[r2SCAN+U] ilmenite-type manganese metastannate: largest atomic moment = 4.21 μB, magnetisation = 0.00 T, lead of parallel spins over the best other order = -13 meV per magnetic atom
[LDA] AlBN2 (P-4m2), +3% shear, axes [001] and [100]: electron effective mass = 0.42 electron masses